First-principles data

## C4H12O3P2 [C2/c]
r2SCAN+rVV10 results
elastic stiffness C11: 23.6 GPa
elastic stiffness C12: 6.0 GPa
elastic stiffness C13: 8.3 GPa
elastic stiffness C22: 21.3 GPa
elastic stiffness C23: 9.2 GPa
elastic stiffness C33: 21.3 GPa

## spinel-type HgAl2Se4, electron carriers
r2SCAN+SOC results
thermopower at room temperature for a doping level of 1e+18 cm⁻³: -167 uV/K
thermopower at room temperature for a doping level of 1e+19 cm⁻³: -52 uV/K

## CaFeC2 [Cc]
r2SCAN meta-GGA results
mean atomic volume: 12.8 Å3/atom

## Mg3Cd3Se2Te4 [P3m1], In incorporated on the Cd sublattice (site 1 of 3), 1 of 9 replaced
HSE06 hybrid DFT results
remark: doubtful
cell spin magnetic moment: 0.500 μB
maximum local spin moment: 0.141 μB

## ZnCoAs2O7 [P21/c]
r2SCAN+U results
As–O nearest-neighbor distance: 1.65 Å
Co–O nearest-neighbor distance: 1.98 Å
Zn–O nearest-neighbor distance: 2.02 Å

## BaSiB2Se6 [P1]
r2SCAN meta-GGA results
high-frequency relative permittivity: 6.35
ionic permittivity: 4.68
index of refraction (n): 2.52
birefringence magnitude: 0.096
optical reflectivity at photon energies below Eg: 0.186
electronic polarizability volume: 34.9 Å³ per formula unit

## MgHfPdAu [F-43m]
r2SCAN meta-GGA results
Fermi-level DOS projected onto Hf 5d orbitals (per eV per Hf atom): 1.09
Fermi-level DOS projected onto Pd 4d orbitals (per eV per Pd atom): 0.23
Fermi-level DOS projected onto Au 5d orbitals (per eV per Au atom): 0.11

## AuGa [Pnma]
r2SCAN meta-GGA results
average Bader charge of Au: -0.66 e
average Bader charge of Ga: 0.66 e

## C8H8O14P2Sn4 [P21/c]
r2SCAN+rVV10 results
H–C nearest-neighbor distance: 1.09 Å
C–O nearest-neighbor distance: 1.25 Å
P–O nearest-neighbor distance: 1.53 Å
Sn–O nearest-neighbor distance: 2.09 Å

## Rb2TeO3 [P-3]
HSE06 hybrid DFT results
magnetic moment per atom: 0.00 μB per atom

## Sr3Te2S [I4/mmm], vacant Sr site, lattice site 2a (0 0 0), growth environment most favourable for its incorporation
r2SCAN+rVV10 with HSE06 band edges results
defect formation energy at the valence band maximum (q = +2): 1.74 eV
defect formation energy at the valence band maximum (q = -1): 2.53 eV
defect formation energy at the valence band maximum (q = -2): 3.21 eV

## LaCu4 [I-4m2]
r2SCAN meta-GGA results
density: 7.88 g/cc
energy relative to competing phases: 8 meV/atom
cohesive energy: 4.04 eV atom⁻¹
D(EF): 0.45 per eV per atom

## Ba2PrSbO6 [Fm-3m], valence-band holes
r2SCAN+SOC results
thermopower at room temperature for a doping level of 1e+18 cm⁻³: 761 uV/K
thermopower at room temperature for a doping level of 1e+19 cm⁻³: 563 uV/K
thermopower at room temperature for a doping level of 1e+20 cm⁻³: 366 uV/K
thermopower at room temperature for a doping level of 1e+21 cm⁻³: 177 uV/K

## RbNaIn2Si2 [P4mm]
PET-MAD-S 1.6 (machine-learned potential) results
bulk modulus B: 23 GPa

## CaYSi4 [I-4m2]
r2SCAN meta-GGA results
shear modulus μ: 40.8 GPa
Young's modulus E: 104 GPa
Poisson's ratio σ: 0.28
density: 3.34 g/cc
bulk modulus of elasticity: 73.3 GPa
A^U: 0.59

## beta-MgMoO4 [C2/m], Mg vacancy, site 4g at 0 0.18 0, in the growth that favours it most
r2SCAN with HSE06 band edges results
remark: further charges may be stable
defect formation energy at the valence band maximum (q = +3): 0.96 eV
defect formation energy at the valence band maximum (q = +2): 1.51 eV
defect formation energy at the valence band maximum (q = +1): 2.76 eV
defect formation energy at the valence band maximum (q = 0): 3.82 eV
defect formation energy at the valence band maximum (q = -1): 5.50 eV
defect formation energy at the valence band maximum (q = -2): 7.53 eV

## CaCo2C2 [I4/mmm]
r2SCAN meta-GGA results
bulk modulus B: 152 GPa

## GaCl2 [Pnna]
r2SCAN+rVV10 results
density of states effective mass for electrons: 0.95 mₑ
300 K effective density of conduction-band states NC: 2.3e+19 cm^-3
energy distance from the lowest conduction band to the next: 0.25 eV
effective hole mass: 2.7 mₑ
effective hole mass for density of states calculations: 5.1 mₑ
effective valence band density of states (300 K): 2.9e+20 cm^-3

## Gd2WO6 [P2/c], temperature: 600 K
r2SCAN meta-GGA results
phonon frequency below which 50% of the heat is carried: 49 cm^-1
phonon frequency below which 90% of the heat is carried: 148 cm^-1

## AgBi2RhO6 [R3], valence-band holes
HSE06+SOC results
thermopower at 600 K for a doping level of 1e+18 cm⁻³: 726 uV/K
thermopower at 600 K for a doping level of 1e+19 cm⁻³: 568 uV/K
thermopower at 600 K for a doping level of 1e+20 cm⁻³: 371 uV/K
thermopower at 600 K for a doping level of 1e+21 cm⁻³: 177 uV/K

## BaB2C2 [I4/mcm]
r2SCAN meta-GGA results
splitting of the top two valence bands: 0.15 eV

## K3Au3Sb2 [R-3m], Te incorporated on the Sb sublattice
DD-RSH-CAM results
charge-state transition level (+1/0) referenced to the VBM: 1.56 eV
charge-state transition level (+1/0) under the CBM: 0.01 eV

## HfZrSeS5 [Pm]
r2SCAN+rVV10 results
mean on-site force constant Φii of Hf: 228 N/m
mean on-site force constant Φii of Zr: 234 N/m
mean on-site force constant Φii of Se: 136 N/m
mean on-site force constant Φii of S: 151 N/m

## Rb2TeS3 [P21/c]
r2SCAN+rVV10 results
occupied S 3p band centre relative to the VBM: -1.18 eV